Calculated properties

Task: estimate the r²SCAN+rVV10 result for Zr<sub>2</sub>Ni(110) [I4/mcm] with a ScAs(100) [Fm-3m] overlayer.
Answer: W<sub>sep</sub> 2.35 J m-2, closest atomic contact across the interface 2.73 Å and contact potential 0.874 eV

Task: estimate the r²SCAN+rVV10 result for MgSb<sub>2</sub>O<sub>6</sub>(100) [P4<sub>2</sub>/mnm] with a Pd(111) [Fm-3m] overlayer, fit 2 (remark: this method failed a lab check: work of separation).
Answer: W<sub>sep</sub> 1.38 J m-2

Task: estimate the r²SCAN+rVV10 result for Bi<sub>2</sub>MgO<sub>6</sub>(100) [P4<sub>2</sub>/mnm] with a TiSi<sub>2</sub>(111) [Fddd] overlayer (remark: this method failed a lab check: work of separation).
Answer: W<sub>sep</sub> 4.20 J m-2

Q: What does r²SCAN+rVV10 give for CaF<sub>2</sub>(111) [Fm-3m] with a WC(11-20) [P-6m2] overlayer (remark: this method failed a lab check: work of separation)?
A: The W<sub>sep</sub> is 0.641 J m-2.

Q: What does r²SCAN+rVV10 give for Sr(001) on Al-terminated Ti<sub>2</sub>AlN(0001) (211 MAX type)?
A: The W<sub>sep</sub> is 1.29 J m-2, the work of adhesion (limited to the metal's work of cohesion) is 0.84 J m-2, the wetting angle θ is 0 ° and the interfacial separation is 2.69 Å.

Q: What does r²SCAN+rVV10 give for Cu(001) on Co-terminated CoSi(111) (FeSi type)?
A: The W<sub>sep</sub> is 3.12 J m-2, the work of adhesion (limited to the metal's work of cohesion) is 3.12 J m-2, the wetting angle θ is 57 ° and the interfacial separation is 1.15 Å.

Q: What does r²SCAN+rVV10 give for MgNb<sub>2</sub>O<sub>6</sub>(110) [Pbcn] with a LiCl(100) [Fm-3m] overlayer?
A: The W<sub>sep</sub> is 0.595 J m-2, the closest atomic contact across the interface is 1.90 Å and the interfacial dipole shift is 0.164 eV.

Q: What does r²SCAN+rVV10 give for LaAlO<sub>3</sub>(110) [Pm-3m] with a Bi<sub>2</sub>Te<sub>2</sub>Se(0001) [R-3m] overlayer?
A: The W<sub>sep</sub> is 0.37 J m-2, the closest atomic contact across the interface is 3.21 Å and the interfacial dipole shift is 0.01 eV.

Task: estimate the r²SCAN+rVV10 result for Cd<sub>2</sub>GeAs<sub>4</sub>(001) [Pnma] with a ScN(100) [Fm-3m] overlayer.
Answer: W<sub>sep</sub> 0.546 J m-2, closest atomic contact across the interface 2.40 Å and interfacial dipole shift -1.12 eV

Task: estimate the r²SCAN+rVV10 result for BaWO<sub>4</sub>(001) [I4<sub>1</sub>/a] with a TiO<sub>2</sub>(112) [I4<sub>1</sub>/amd] overlayer, fit 2.
Answer: W<sub>sep</sub> 1.02 J m-2, closest atomic contact across the interface 2.21 Å and interfacial dipole shift 1.69 eV

Q: What does r²SCAN+rVV10 give for P4/mbm Mo3B2(100) on I4/mmm La2BiO2(103)?
A: The W<sub>sep</sub> is 1.98 J m-2, the closest atomic contact across the interface is 2.04 Å and the contact potential is 0.961 eV.

Q: What does r²SCAN+rVV10 give for Ca<sub>4</sub>Bi<sub>2</sub>O(001) [I4/mmm] with a ZrTe(10-10) [P-6m2] overlayer (remark: this method failed a lab check: work of separation)?
A: The W<sub>sep</sub> is 0.41 J m-2.

Q: What does r²SCAN+rVV10 give for SnO<sub>2</sub>(100) [P4<sub>2</sub>/mnm] with a Ge(110) [Fd-3m] overlayer?
A: The W<sub>sep</sub> is 1.40 J m-2, the closest atomic contact across the interface is 1.84 Å and the interfacial dipole shift is -1.18 eV.

Q: What does r²SCAN+rVV10 give for TiAl(101) on TiAl-ended Ti3AlN(111) (antiperovskite structure)?
A: The W<sub>sep</sub> is 4.19 J m-2, the work of adhesion (limited to the metal's work of cohesion) is 4.09 J m-2, the wetting angle θ is 0 ° and the interfacial separation is 2.26 Å.

Q: What does r²SCAN+rVV10 give for RbTmO<sub>2</sub>(0001) [R-3m] with a TiAl(110) [P4/mmm] overlayer (remark: this method failed a lab check: work of separation)?
A: The W<sub>sep</sub> is 0.32 J m-2.

Task: estimate the r²SCAN+rVV10 result for Zr<sub>2</sub>Se(100) [Pnnm] with a PtTe<sub>2</sub>(0001) [P-3m1] overlayer.
Answer: W<sub>sep</sub> 1.16 J m-2, closest atomic contact across the interface 2.84 Å and contact potential 0.58 eV